r2SCAN run on Hf6TiC7 (R-3m), neutral C interstitial, 42-atom cell finished: density of states within about 0.4 eV of the Fermi energy = 0.154 states/eV per atom